{"formula": "Au3 Mg2 Pd2", "sg": "C2/m, no. 12", "xc": "r²SCAN", "states at the Fermi level per eV per atom of its element (Pd 4d)": 0.21, "states at the Fermi level per eV per atom of its element (Au 5d)": 0.070}
{"formula": "Ga8 In1 Zn6", "sg": "R-3, no. 148", "xc": "r²SCAN", "states at the Fermi level per eV per atom of its element (Zn 3d)": 0.008, "states at the Fermi level per eV per atom of its element (In 5s)": 0.12, "states at the Fermi level per eV per atom of its element (In 5p)": 0.32, "states at the Fermi level per eV per atom of its element (Ga 4s)": 0.10, "states at the Fermi level per eV per atom of its element (Ga 4p)": 0.28}
{"formula": "Au1 In6 Pd5", "sg": "Cmmm, no. 65", "xc": "r²SCAN", "states at the Fermi level per eV per atom of its element (Pd 4d)": 0.19, "states at the Fermi level per eV per atom of its element (Au 5d)": 0.079, "states at the Fermi level per eV per atom of its element (In 5s)": 0.13, "states at the Fermi level per eV per atom of its element (In 5p)": 0.27}
{"formula": "Au5 Cu2 Pd2", "sg": "P-1, no. 2", "xc": "r²SCAN", "states at the Fermi level per eV per atom of its element (Pd 4d)": 0.31, "states at the Fermi level per eV per atom of its element (Cu 3d)": 0.086, "states at the Fermi level per eV per atom of its element (Au 5d)": 0.090}
{"formula": "EuIrGe2", "sg": "Cmcm", "xc": "r²SCAN", "states at the Fermi level per eV per atom of its element (Eu 5d)": 0.47, "states at the Fermi level per eV per atom of its element (Eu 4f)": 1.07, "states at the Fermi level per eV per atom of its element (Ir 5d)": 0.49, "states at the Fermi level per eV per atom of its element (Ge 4s)": 0.042, "states at the Fermi level per eV per atom of its element (Ge 4p)": 0.34}
{"formula": "Al1 Rh2 Zr2", "sg": "Immm, no. 71", "xc": "r²SCAN", "states at the Fermi level per eV per atom of its element (Zr 4d)": 1.15, "states at the Fermi level per eV per atom of its element (Rh 4d)": 0.33, "states at the Fermi level per eV per atom of its element (Al 3p)": 0.46}
{"formula": "La1 Si3 Ta1", "sg": "P63/mmc, no. 194", "xc": "r²SCAN", "states at the Fermi level per eV per atom of its element (La 5d)": 0.30, "states at the Fermi level per eV per atom of its element (La 4f)": 0.15, "states at the Fermi level per eV per atom of its element (Ta 5d)": 1.03, "states at the Fermi level per eV per atom of its element (Si 3p)": 0.23}
{"formula": "Ag4 In2 Mg3", "sg": "P-3m1, no. 164", "xc": "r²SCAN", "states at the Fermi level per eV per atom of its element (Ag 4d)": 0.028, "states at the Fermi level per eV per atom of its element (In 5s)": 0.051, "states at the Fermi level per eV per atom of its element (In 5p)": 0.43}
{"formula": "Sc8SiTe4Se3", "sg": "R-3m", "xc": "r²SCAN", "states at the Fermi level per eV per atom of its element (Sc 3d)": 0.90, "states at the Fermi level per eV per atom of its element (Si 3p)": 0.057, "states at the Fermi level per eV per atom of its element (Te 5s)": 0.004, "states at the Fermi level per eV per atom of its element (Te 5p)": 0.075, "states at the Fermi level per eV per atom of its element (Se 4p)": 0.037}
{"formula": "Co3 Y4", "sg": "R-3m, no. 166", "xc": "r²SCAN", "states at the Fermi level per eV per atom of its element (Y 4d)": 0.23, "states at the Fermi level per eV per atom of its element (Co 3d)": 0.23}
{"formula": "Sc5 Zr1", "sg": "Cm, no. 8", "xc": "r²SCAN", "states at the Fermi level per eV per atom of its element (Sc 3d)": 0.73, "states at the Fermi level per eV per atom of its element (Zr 4d)": 0.90}
{"formula": "Mg7Ir2Au2", "sg": "P-1", "xc": "r²SCAN", "states at the Fermi level per eV per atom of its element (Ir 5d)": 0.58, "states at the Fermi level per eV per atom of its element (Au 5d)": 0.042}
{"formula": "Au1 Ir3 Zn4", "sg": "I4/mmm, no. 139", "xc": "r²SCAN", "states at the Fermi level per eV per atom of its element (Ir 5d)": 0.62, "states at the Fermi level per eV per atom of its element (Au 5d)": 0.12, "states at the Fermi level per eV per atom of its element (Zn 3d)": 0.017}
{"formula": "Ni5 Rh4 Ru1", "sg": "C2/m, no. 12", "xc": "r²SCAN", "states at the Fermi level per eV per atom of its element (Ni 3d)": 0.91, "states at the Fermi level per eV per atom of its element (Ru 4d)": 1.06, "states at the Fermi level per eV per atom of its element (Rh 4d)": 0.92}
{"formula": "Ga1 Ir1 Mg4", "sg": "I4/mcm, no. 140", "xc": "r²SCAN", "states at the Fermi level per eV per atom of its element (Ir 5d)": 0.47, "states at the Fermi level per eV per atom of its element (Ga 4s)": 0.046, "states at the Fermi level per eV per atom of its element (Ga 4p)": 0.54}
{"formula": "Hf4 Rh1 Ru3", "sg": "Pmmm, no. 47", "xc": "r²SCAN", "states at the Fermi level per eV per atom of its element (Hf 5d)": 0.38, "states at the Fermi level per eV per atom of its element (Ru 4d)": 0.36, "states at the Fermi level per eV per atom of its element (Rh 4d)": 0.65}
{"formula": "Al1 Ba3 In1 Si2", "sg": "Imm2, no. 44", "xc": "r²SCAN", "states at the Fermi level per eV per atom of its element (Ba 5d)": 0.55, "states at the Fermi level per eV per atom of its element (In 5s)": 0.033, "states at the Fermi level per eV per atom of its element (In 5p)": 0.27, "states at the Fermi level per eV per atom of its element (Al 3p)": 0.26, "states at the Fermi level per eV per atom of its element (Si 3p)": 0.17}
{"formula": "Al4 Ni1 Sc5", "sg": "P4/mmm, no. 123", "xc": "r²SCAN", "states at the Fermi level per eV per atom of its element (Sc 3d)": 0.51, "states at the Fermi level per eV per atom of its element (Ni 3d)": 0.46, "states at the Fermi level per eV per atom of its element (Al 3p)": 0.14}
{"formula": "Cu1 Sn6 Y2", "sg": "Cmmm, no. 65", "xc": "r²SCAN", "states at the Fermi level per eV per atom of its element (Y 4d)": 0.36, "states at the Fermi level per eV per atom of its element (Cu 3d)": 0.070, "states at the Fermi level per eV per atom of its element (Sn 5s)": 0.043, "states at the Fermi level per eV per atom of its element (Sn 5p)": 0.23}
{"formula": "La5P4S", "sg": "I4/mmm", "xc": "r²SCAN+rVV10", "states at the Fermi level per eV per atom of its element (La 5d)": 0.31, "states at the Fermi level per eV per atom of its element (La 4f)": 0.040, "states at the Fermi level per eV per atom of its element (P 3p)": 0.054, "states at the Fermi level per eV per atom of its element (S 3p)": 0.031}
{"formula": "CaCd2", "sg": "P63/mmc", "xc": "r²SCAN", "states at the Fermi level per eV per atom of its element (Ca 3d)": 0.51, "states at the Fermi level per eV per atom of its element (Cd 4d)": 0.006}
{"formula": "V32N3", "sg": "P2/m", "xc": "r²SCAN", "states at the Fermi level per eV per atom of its element (V 3d)": 1.06, "states at the Fermi level per eV per atom of its element (N 2p)": 0.063}
{"formula": "As2 Pd8 Se1", "sg": "C2/m, no. 12", "xc": "r²SCAN", "states at the Fermi level per eV per atom of its element (Pd 4d)": 0.40, "states at the Fermi level per eV per atom of its element (As 4s)": 0.11, "states at the Fermi level per eV per atom of its element (As 4p)": 0.45, "states at the Fermi level per eV per atom of its element (Se 4p)": 0.77}
{"formula": "Ga1 La1 Sc1", "sg": "Cmcm, no. 63", "xc": "r²SCAN", "states at the Fermi level per eV per atom of its element (La 5d)": 0.60, "states at the Fermi level per eV per atom of its element (La 4f)": 0.059, "states at the Fermi level per eV per atom of its element (Sc 3d)": 0.49, "states at the Fermi level per eV per atom of its element (Ga 4s)": 0.009, "states at the Fermi level per eV per atom of its element (Ga 4p)": 0.42}